DFT results

r²SCAN gives the 193Ir Mössbauer spectrum of MgIr4 (I4/m) an Ir isomer shift relative to Ir metal of 0.23 mm/s. r²SCAN gives LaAu₂Si₂ (I4/mmm, no. 139) an absorption cross section per unit volume of a small sphere in water from 400 to 700 nm of 13 μm²/μm³ and an absorption cross section per unit volume of a small sphere in water from 700 to 1350 nm of 6.5 μm²/μm³. r²SCAN predicts that wolframite-type ScNbO4 (P2/c) has a 46 component of the elastic stiffness tensor in Voigt notation of -24.8 GPa. r2SCANh gives Zn₁₅SnGe₈Si₈As₃₂ (P4̄, no. 81) an average volume per atom of 22.3 A^3/atom.